Task: estimate the LDA result for rhombohedral K₄PCl in R-3m, #166 (remark: doubtful: it relaxed to a cell whose proportions differ from the given one's by over 8%).
Answer: volume of the conventional unit cell (hexagonal axes, 18 atoms) 592.8 Å³

Task: estimate the PET-OMat-S (machine-learned potential) result for rhombohedral Ni₉GdMg₂ in R-3m, #166.
Answer: volume of the conventional unit cell (hexagonal axes) 479.9 Å³ and number of atoms in the cell 36

Q: What does HSE give for rhombohedral Hf₄KCs₃Te₈ in R3m, #160?
A: The volume of the conventional unit cell (hexagonal axes) is 1601 Å³ and the number of formula units Z is 3.

Q: What does GGA-PBEsol give for rhombohedral Ni₂La₂S in R-3m, #166?
A: The volume of the conventional unit cell (hexagonal axes, Z = 3) is 318.6 Å³ and the volume per atom is 21.24 Å³.

Task: estimate the r²SCAN result for monoclinic Pd₂Cl₅F₃ in Cm, #8.
Answer: volume of the conventional unit cell 385.8 Å³, number of formula units Z 2 and volume per atom 19.29 Å³

Task: estimate the r²SCAN result for monoclinic Zn₂Cd₂MgO₅ in Cm, #8.
Answer: volume of the conventional unit cell 268.1 Å³ and number of atoms in the cell 20

Q: What does MS2 give for Li2TiF6 in P-31m?
A: The volume of the conventional unit cell is 90.03 Å³, the number of formula units Z is 1 and the volume per atom is 10.00 Å³.

Task: estimate the GGA-PBEsol result for InScTe in P4/nmm.
Answer: volume of the conventional unit cell 171.1 Å³ and number of atoms in the cell 6